{"compound": "BaSn3", "space_group": "P6_3/mmc", "system": "(10-10)-oriented surface, Ba-terminated, with Sn beneath", "method": "DFT (r2SCAN)", "tensile surface stress averaged over directions [N/m]": 0.2}
{"compound": "MgSe", "space_group": "R3m", "system": "(11-20) surface, ending in MgSe over MgSe", "method": "r²SCAN+rVV10", "tensile surface stress averaged over directions [N/m]": 0.2}